Simulation summary

At the r2SCAN level, Y<sub>2</sub>Co<sub>3</sub>Al<sub>9</sub> (Cmcm) shows a field gradient Vzz (Y) of -1.50 ×10²¹ V/m² and a field gradient's asymmetry (Y) of 0.91.
According to optB86b-vdW+SOC, PuIr<sub>2</sub>Si<sub>2</sub>(100) (P4/nmm) (4.1 Å film) (remark: not the ground state; doubtful: it includes the strain energy of another functional's geometry) has a surface energy of 1.95 J/m².
According to PBEsol on HSE06 bands, p-type conduction in Sn<sub>3</sub>GeO<sub>8</sub> (Immm) has a conductivity mass at 300 K (a) of 2.0 m_e, a conductivity mass at 300 K (b) of 1.3 m_e and a conductivity mass at 300 K (c) of 1.4 m_e.
At the r2SCAN level, Ba<sub>5</sub>In<sub>2</sub>Ge (I4/mcm) shows a magnetisation of 0.058 T and a spin polarisation at Fermi level of 56 %.
According to r2SCAN, ScTiAs (I4/mmm) has a volume of 17.9 Å³ per atom.
At the r2SCAN level, Cs<sub>2</sub>K<sub>2</sub>PuO<sub>6</sub> (C2/m) shows a field gradient Vzz (Cs) of -11.6 ×10²¹ V/m², a field gradient's asymmetry (Cs) of 0.72, a quadrupole coupling size (Cs) of 0.960 MHz, a highest NQR line (Cs) of 0.194 MHz, a field gradient Vzz (K) of 3.31 ×10²¹ V/m² and a field gradient's asymmetry (K) of 0.22.
According to r2SCAN+U, BaBe2CoF8 (C2/m) has a distance to the next valence band of its spin of 0.09 eV and a distance to the valence top of the other spin of 0.95 eV.
At the r2SCAN+rVV10 level, Gd<sub>2</sub>Rh<sub>2</sub>Pb (Immm) (remark: the magnetic order is undecided) shows a largest atomic moment of 7.07 μB, a magnetisation of 1.52 T, a size of the spin polarisation at Fermi level of 5 % and a lead of parallel spins over the best other order of 1 meV per magnetic atom.
According to BLYP, RbScGeCl₆ (No. 149) has a lowest optical phonon at the zone centre (negative if imaginary) of 26.57 cm⁻¹, a mean electronic relative permittivity of 3.029, a long-wavelength refractive index (mean over directions) of 1.740 and a birefringence (extraordinary less ordinary index) of -0.236.
According to PBEsol, CaPbMo2O8 (I-4) has an energy of formation of -2.21 eV per atom.
According to PBEsol, a (001) thin film of Ir<sub>6</sub>NiGa<sub>5</sub> (about 13 Å thick ({110} on the underlying cubic axes), with Cd for the outermost Ga) has a mean distance to the nearest neighbour of 2.534 Å, a height between the outermost atoms of 11.93 Å and a distance from a replaced site to the nearest atom of the rest of the film of 2.759 Å.
At the r2SCAN level, HoPdGe (Pmmn) shows an energy of formation of -1.07 eV per atom.